First-principles data

Within HSEsol, MgZnTe₂ [P-4m2, No. 115] (remark: doubtful: it includes the strain energy of another functional's geometry) is found to have an enthalpy of mixing ΔH_mix from the F-43m end members ZnTe and MgTe of 17.00 meV atom⁻¹.